Computed values

compound	symmetry	functional	result
rutile magnesium fluoride	P42/mnm, tetragonal	RPBE	conventional cell volume (Z = 2) 72.86 Å³
rhombohedral Ba2BiTaO6	-	DFT-PBEsol	unit cell volume (hexagonal axes) 466.3 Å³; number of formula units Z 3; volume per atom 15.54 Å³
Ge3CSi4O16	C2, monoclinic	DFT-PBE	volume of the conventional unit cell 672.9 Å³; number of atoms in the cell 48; volume per atom 14.02 Å³
cesium copper chloride Cs10Cu9Cl20	P-1, triclinic	DFT (r2SCAN)	unit cell volume 1330 Å³; number of formula units Z 1; volume per atom 34.09 Å³
zirconium hafnium tantalum silicide ZrHf2TaSi8	C222, orthorhombic	PET-OMat-S (machine-learned potential)	unit cell volume 382.4 Å³; number of formula units Z 2
Zr (zirconium)	Fm-3m, cubic	MEAM (force field)	volume of the unit cell (4 atoms) 93.13 Å³
RuNi2Ag	R-3m	hybrid DFT (HSE06)	cell volume (hexagonal axes, Z = 3) 155.9 Å³
Fe-Co-Ni-Ag compound FeCo2Ni4Ag	Pmm2, orthorhombic	MACE-MPA-0 (machine-learned potential)	cell volume V (8 atoms) 95.71 Å³
Mn24Al5	I-43m	DFT (r2SCAN)	unit cell volume (Z = 2) 784.7 Å³
nickel arsenide Ni2As	Fm-3m, cubic	hybrid DFT (HSE06)	cell volume V (12 atoms) 157.5 Å³; volume per atom 13.13 Å³
Ta-Pt compound TaPt3	Pmmn, orthorhombic	DFT (r2SCAN)	volume of the unit cell (8 atoms) 125.2 Å³
L12 Fe3Pt	-	EAM (force field)	cell volume 47.73 Å³; number of atoms in the cell 4
Nb3Ru	Pm-3n	DFT-PBEsol	cell volume V (Z = 2) 132.9 Å³; volume per atom 16.61 Å³
LaGaSi2	P-3m1	PET-MAD-S 1.6 (machine-learned potential)	unit-cell volume (8 atoms) 173.8 Å³; volume per atom 21.73 Å³
Si7C	P-43m, cubic	hybrid DFT (HSE06)	volume of the conventional unit cell (8 atoms) 137.6 Å³
gold chromium selenide AuCrSe2	P63/mmc, hexagonal	DFT (r2SCAN)	cell volume 179.8 Å³; number of formula units Z 2; volume per atom 22.48 Å³
L10 FePt	P4/mmm	MACE-MPA-0 (machine-learned potential)	cell volume (Z = 1) 28.16 Å³; volume per atom 14.08 Å³
SrCoSb2S5	P-1	DFT (r2SCAN)	unit-cell volume 446.9 Å³; number of formula units Z 2
MgGeSbAs	I212121, orthorhombic	DFT-PBEsol	conventional cell volume 443.0 Å³; number of formula units Z 4
francium gold sulfide FrAuS	Cmcm, orthorhombic	r²SCAN+D3(BJ)-ATM	cell volume V (12 atoms) 459.2 Å³
CuPt-ordered InGaSb2	-	r²SCAN+D3(BJ)	cell volume V (hexagonal axes) 378.3 Å³; number of formula units Z 3
BaSi	Cmcm	DFT-PBEsol	cell volume V (Z = 4) 240.3 Å³; volume per atom 30.03 Å³
TaNbH2Se4	P-6m2, hexagonal	r²SCAN+rVV10	conventional cell volume 135.8 Å³; number of formula units Z 1
ordered InAs0.5P0.5	P4/nmm, tetragonal	PET-OMAD-S (machine-learned potential)	unit-cell volume (8 atoms) 171.8 Å³; volume per atom 21.48 Å³
Sc-Ag-Cu-Ga compound Sc4AgCu2Ga	R-3m, rhombohedral	DFT (r2SCAN)	conventional cell volume (hexagonal axes) 436.7 Å³; number of atoms in the cell 24
WCo2Al	Fm-3m	DFT-PBE	cell volume (16 atoms) 202.5 Å³
LiGaSi2O6 clinopyroxene	C2/c, monoclinic	DFT (r2SCAN)	unit cell volume (Z = 4) 406.4 Å³
InB4NP4	R3m	DFT (r2SCAN)	unit cell volume (hexagonal axes, Z = 3) 376.4 Å³; volume per atom 12.55 Å³
ordered Ba4BiAs0.5P0.5	Amm2, orthorhombic	rev-vdW-DF2	conventional cell volume (24 atoms) 1014 Å³
cobalt palladium nickel arsenide Co2PdNi3As3	Amm2, orthorhombic	DFT (r2SCAN)	unit cell volume 224.5 Å³; number of atoms in the cell 18
Cs2PdBr6	P-3m1	r²SCAN+rVV10	volume of the unit cell (9 atoms) 296.0 Å³
iron germanide Fe2Ge	P-62m, hexagonal	DFT (r2SCAN)	unit cell volume 112.5 Å³; number of atoms in the cell 9